DFT results

orthorhombic Lu6AsS4 [Cmcm, No. 63] by HSE06 => electronic DOS in a window of about ±0.4 eV centered on the Fermi energy 0.395 states/eV per atom
trigonal Bi2Hf4AsP [P-3m1, No. 164] by LDA => electronic DOS in a window of about ±0.4 eV centered on the Fermi energy 0.304 states/eV per atom
trigonal MoSi5Ge6 [P3m1, No. 156] by HSE06 => electronic DOS in a window of about ±0.4 eV centered on the Fermi energy 0.207 states/eV per atom
tetragonal InZn2Au2 [P4/mbm, No. 127] by HSE06 => electronic DOS in a window of about ±0.4 eV centered on the Fermi energy 0.255 states/eV per atom
D019 WIr3 [P63/mmc] by PBEsol => electronic DOS in a window of about ±0.4 eV centered on the Fermi energy 0.553 states/eV per atom
WV4 [I4/m] by AM05 => electronic DOS in a window of about ±0.4 eV centered on the Fermi energy 1.393 states/eV per atom
cubic Zn6Ru [Fm-3m, No. 225] by r²SCAN => electronic DOS in a window of about ±0.4 eV centered on the Fermi energy 0.337 states/eV per atom
trigonal AgCo2Ru [P3m1, No. 156], neutral N_{i} defect, simulation box of 36 atoms by PBEsol => electronic DOS in a window of about ±0.4 eV centered on the Fermi energy 0.998 states/eV per atom, spin polarization around the Fermi energy -9.82 %, total magnetization of the cell 23.51 μB, highest spin magnetic moment among all atomic sites 1.699 μB